According to RPBE, La2BiInO6 (space group P-6m2, hexagonal) has a volume of the conventional unit cell (Z = 1) of 178.5 Å³.
At the r2SCAN level, Ca2Ir2Si (space group C2/c, monoclinic) shows a conventional cell volume of 403.6 Å³ and a number of atoms in the cell of 20.
At the r2SCAN+U level, Ba3Mn2V4O14F2 (space group C2/m, monoclinic) shows a volume of the unit cell of 730.0 Å³, a number of atoms in the cell of 50 and a volume per atom of 14.60 Å³.
At the MACE-MPA-0 (machine-learned potential) level, Ge4HfSnO8 (space group P2/m, monoclinic) (remark: doubtful: it relaxed to a cell whose proportions differ from the given one's by over 8%) shows a unit cell volume of 218.4 Å³ and a number of formula units Z of 1.
At the PBEsol level, Pb2ErNbO6 (space group Fm-3m, cubic) shows a volume of the conventional unit cell of 572.1 Å³, a number of atoms in the cell of 40 and a volume per atom of 14.30 Å³.
At the r2SCAN level, Ni3CuGaGe (space group P-6m2, hexagonal) shows a unit-cell volume of 70.44 Å³ and a number of atoms in the cell of 6.
At the PET-MAD-S 1.6 (machine-learned potential) level, AgBiS2 (space group R-3m, rhombohedral) shows a cell volume V (hexagonal axes, 12 atoms) of 267.4 Å³.
At the GFN1-xTB (tight binding) level, Bi3Se4 (space group R-3m, rhombohedral) shows a unit cell volume (hexagonal axes, 21 atoms) of 542.2 Å³ and a volume per atom of 25.82 Å³.
At the rVV10 level, C6H8F4Hg2N2 (space group P-1) shows a cell volume V of 221.7 Å³, a number of atoms in the cell of 22 and a volume per atom of 10.08 Å³.
According to PET-OMat-S (machine-learned potential), CuInSn (space group F-43m) has a cell volume V (12 atoms) of 263.9 Å³.
According to r2SCAN, Zr2WC3 (space group P63/mmc, hexagonal) has a unit cell volume (12 atoms) of 143.0 Å³.
At the r2SCAN level, MgSbSe2I (space group C2/m, monoclinic) shows a cell volume V (20 atoms) of 565.7 Å³.